Computed values

crystal & symmetry & case & functional & remark & result \\
\hline
tetragonal LaMnCoSi$_2$ & P4/nmm, no. 129 & - & r²SCAN & - & max. atomic moment 3.60 μ_B; μ$_{0M}$ 0.00 T; modulus of the electron spin polarization P(E$_F$) 0.00 %; energy advantage of parallel spin alignment over the best alternative arrangement -122 meV per magnetic atom \\
tetragonal CGe$_2$Si$_5$ & I$\bar{4}$2m, no. 121 & +0.75% shear strain between [110] and [001] & GFN1-xTB (tight binding) & - & lowest optical phonon frequency at Γ (imaginary shown as negative) 134.9 cm-1 \\
cubic ScHf$_6$N$_8$ & Fm$\bar{3}$m, no. 225 & - & r²SCAN & - & L* value 51; CIELAB a* 15; CIE b* 19; chroma in the CIE L*a*b* colour space 24 \\
hexagonal La$_6$IrIn$_2$ & P$\bar{6}$2m, no. 189 & - & r²SCAN & - & net spin moment μ$_S$ from a spin-orbit calculation 0.91 μB per formula unit \\
Pd8Au2As & P4/mmm & - & r²SCAN & - & real relative permittivity (n² − k²) at 633 nm -6.4; absorptive part ε$_2$ of the complex permittivity for 633 nm light 19 \\
orthorhombic GaO & Immm, no. 71 & - & r²SCAN & - & effective mass of electrons 0.31 m_0 \\
CsRb3Au2P2 & Pm & - & r²SCAN+rVV10 & - & cell volume per atom 31 A^3/atom \\
orthorhombic Mg$_3$MnO$_4$ & Pmmm, no. 47 & - & r²SCAN & - & cell volume per atom 10 A^3/atom \\
monoclinic YAu$_3$Zn$_9$ & C2/m, no. 12 & - & r²SCAN & - & closest Zn–Zn contact distance 2.54 angstrom; shortest Au–Zn bond length 2.62 angstrom; shortest Y–Zn bond length 3.16 angstrom \\
monoclinic Ba$_2$ZnO$_2$Br$_2$ & C2/m, no. 12 & - & HSE06+BSE & - & exciton binding energy (lowest direct state) 0.711 eV; 589 nm refractive index with excitonic contributions included 2.059 \\
orthorhombic Hf$_3$ZrSi$_2$ & Cmmm, no. 65 & - & r²SCAN & - & modulus of rigidity 105 GPa; Young's modulus 254 GPa \\
triclinic NiPdF$_5$ & P$\bar{1}$, no. 2 & - & r²SCAN+U & - & elastic stiffness constant C$_{24}$ 10.1 GPa; elastic stiffness constant C$_{25}$ 0.1 GPa; elastic stiffness constant C$_{26}$ 14.7 GPa; elastic stiffness constant C$_{34}$ 3.1 GPa; elastic stiffness constant C$_{35}$ -5.3 GPa; elastic stiffness constant C$_{36}$ 14.8 GPa \\
TlBa2NbO6 & R-3 & (01-12) surface & r²SCAN & - & E$_{surf}$ 1.0 J m⁻² \\
Sr2MgIr2 & Immm & - & r²SCAN & - & real relative permittivity (n² − k²) at 633 nm 1.3; absorptive part ε$_2$ of the complex permittivity for 633 nm light 13 \\
RbMgCl3 & Pm-3m & Pb substituting for Mg, 1 in 7 & r²SCAN+rVV10 & - & energy of substitution 3.1 eV \\
orthorhombic Na$_4$VO$_4$(OH) & Pnma, no. 62 & - & r²SCAN & - & E$_{hull}$ 0.0 meV/atom; energy of cohesion 4.42 eV/atom; crystallographic density D$_x$ 2.73 g/cm3 \\
MnAl$_2$Ge & - & thin (001)-oriented layer, about 8 Å thick (on the ordered crystal's own axes), with Ga for the outermost Al & HSE06 & doubtful & work function 4.1 eV \\
Ga$_{0.875}$Al$_{0.125}$N/Ga$_{0.5}$Al$_{0.5}$N, (0001) orientation, at the in-plane lattice constant of GaN & - & - & HSE06 + SOC & this method failed a lab check: barrier for holes & valence band lineup (Ga0.875Al0.125N measured from Ga0.5Al0.5N) 0.228 eV \\
Sr6S5Se & C2/m & +1.5% biaxial strain in the (001) plane & r²SCAN & - & cell volume per atom 29 A^3/atom \\
orthorhombic LiNiN & Pmc2$_1$, no. 26 & - & r²SCAN & - & electric field gradient (EFG) V$_{zz}$ at lithium nuclei 0.184 ×10²¹ V/m²; asymmetry parameter of the electric field gradient at Li 0.34; magnitude of C$_Q$(Li) 0.178 MHz; highest Li NQR frequency 0.091 MHz; electric field gradient (EFG) V$_{zz}$ at nickel nuclei -2.38 ×10²¹ V/m²; asymmetry parameter of the electric field gradient at Ni 0.34 \\
Ga4Se3S & C2/m & sheet, 1 layer & HSE06+D3(BJ) & doubtful & CBM depth below vacuum 3.4 eV \\
LaInAl & P-6m2 & - & r²SCAN & - & average QTAIM charge of La 1.43 e; average QTAIM charge of In -1.73 e; average QTAIM charge of Al 0.31 e \\
Cu2MgSiTeSe3 & Cm & electrons & r²SCAN + SOC & - & S at carrier concentration 1e+18 cm⁻³ and T = 300 K -268 uV/K; S at carrier concentration 1e+19 cm⁻³ and T = 300 K -105 uV/K; S at carrier concentration 1e+20 cm⁻³ and T = 300 K -51 uV/K \\
monoclinic MgP$_4$ & P2$_1$/c, no. 14 & S dopant on a P site, site 4e at 0.25 0.21 0.75 & HSE06 & - & trap level E$_t$ − E$_v$ (+/0) 1.13 eV; trap depth E$_c$ − E$_t$ (+/0) 0.08 eV; trap level E$_t$ − E$_v$ (0/-) 1.15 eV; trap depth E$_c$ − E$_t$ (0/-) 0.05 eV \\
monoclinic YPaSe$_4$ & C2/m, no. 12 & at 600 K & r²SCAN+rVV10 & - & median velocity of phonons carrying heat along the best-conducting direction 1.9 km/s; median τ$_{ph}$ (heat carriers, highest-κ direction) 10 ps \\
trigonal NiPtGeO$_6$ & P$\bar{3}$1c, no. 163 & - & r²SCAN+U & - & bulk modulus B 165 GPa \\
triclinic KCdCo$_2$Br$_8$ & P1, no. 1 & - & r²SCAN+U+rVV10 & - & shortest Co–Br bond length 2.39 angstrom; shortest Cd–Br bond length 2.71 angstrom; shortest K–Br bond length 3.26 angstrom \\
hexagonal RbBaCO$_3$F & P$\bar{6}$m2, no. 187 & - & HSE06+BSE & - & exciton binding energy (lowest direct state) 1.922 eV; 589 nm refractive index with excitonic contributions included 1.631 \\
ScNiRhCu & Pmmm & - & r²SCAN & - & Sc 3d partial density of states at the Fermi level per eV per Sc atom 0.33; Ni 3d partial density of states at the Fermi level per eV per Ni atom 0.64; Rh 4d partial density of states at the Fermi level per eV per Rh atom 0.67; Cu 3d partial density of states at the Fermi level per eV per Cu atom 0.15 \\
orthorhombic Ca$_5$Si$_2$As$_2$ & Cmce, no. 64 & - & r²SCAN+rVV10 & - & formation energy from the elements -1.0 eV/atom \\
Mg8Pd2In & C2/m & - & r²SCAN & - & per-atom electron population of the occupied Pd(4d) states 9.7; E$_F$-referenced center of mass of the occupied Pd 4d partial DOS -3.54 eV; per-atom electron population of the occupied In(5s) states 1.7; E$_F$-referenced center of mass of the occupied In 5s partial DOS -5.63 eV; per-atom electron population of the occupied In(5p) states 3.8; E$_F$-referenced center of mass of the occupied In 5p partial DOS -2.29 eV \\
tetragonal Cu$_4$ZrSe$_4$ & I$\bar{4}$2m, no. 121 & - & r²SCAN shifted to the HSE06 gap & - & n$_o$(589 nm) 3.10; index of refraction along c at a wavelength of 589 nm 3.12 \\